Computed values

HfPtSi₂ (space group Pmc2₁, no. 26), (010)-plane biaxial strain: -2.4% | PET-OMat-S (machine-learned potential) | strain-induced change in total energy 11.03 meV atom⁻¹ | ⟨σ_∥⟩ (tension positive) -4.619 GPa
AlInO₃ (space group R3m, no. 160), (0001)-plane biaxial strain: +1.2% | PW91 | strain-induced change in total energy 3.193 meV atom⁻¹ | ⟨σ_∥⟩ (tension positive) 3.641 GPa
Mo2Cr2CN3 (space group P3m1), +1.5% biaxial strain in the (10-10) plane, other dimensions held | PET-OMat-S (machine-learned potential) | strain-induced change in total energy 10.25 meV atom⁻¹ | ⟨σ_∥⟩ (tension positive) 11.19 GPa
GeSi₂Sn (space group P4̄m2, no. 115), (001)-plane biaxial strain: +2% | r2SCAN meta-GGA | strain-induced change in total energy 7.495 meV atom⁻¹ | ⟨σ_∥⟩ (tension positive) 2.473 GPa
HSeY (space group P6̄m2, no. 187), +2.4% strain along the [112̄0] axis, no transverse cell relaxation | MACE-MPA-0+D3(BJ) (machine-learned potential) | strain-induced change in total energy 5.209 meV atom⁻¹ | σ_uniaxial (tensile > 0) 4.119 GPa
Mg3ZnO4 (space group Pm-3m), -3% biaxial strain in the (001) plane, other dimensions held | GGA-PBEsol | strain-induced change in total energy 24.57 meV atom⁻¹ | ⟨σ_∥⟩ (tension positive) -14.26 GPa
AlB2N2P (space group P3m1), -1.5% biaxial strain in the (0001) plane | DFT-LDA | strain-induced change in total energy 6.373 meV atom⁻¹ | ⟨σ_∥⟩ (tension positive) -6.984 GPa
Pd (palladium), +2.25% biaxial strain in (001), no Poisson relaxation | EAM (force field) | strain-induced change in total energy 17.31 meV atom⁻¹ | ⟨σ_∥⟩ (tension positive) 7.788 GPa
NaCl-type barium monoselenide, -3% strain along the [111] axis, no transverse cell relaxation | GGA-PBEsol | strain-induced change in total energy 6.562 meV atom⁻¹ | σ_uniaxial (tensile > 0) -1.857 GPa
LiTaO₃ (lithium metatantalate) (space group C2/c, no. 15), -3% biaxial strain in (100), no Poisson relaxation | GGA-PBE | strain-induced change in total energy 12.98 meV atom⁻¹ | ⟨σ_∥⟩ (tension positive) -5.607 GPa
antifluorite dipotassium telluride, (001)-plane biaxial strain: -2% | PBE+D3 | strain-induced change in total energy 2.826 meV atom⁻¹ | ⟨σ_∥⟩ (tension positive) -0.466 GPa
K3Ta2NbO9 (space group P4/mmm), +2.25% shear strain between [100] and [001] | r2SCAN meta-GGA | strain-induced change in total energy 2.119 meV atom⁻¹ | τ_shear 2.375 GPa